Calculated properties

We ran r2SCAN meta-GGA on Y6As5S (C2/m) and found that its bulk modulus K is 84 GPa.
We ran HSE06 hybrid DFT on BeSeTe2Zn2 (Cm) and found that its Debye temperature (elastic) is 267.9 K.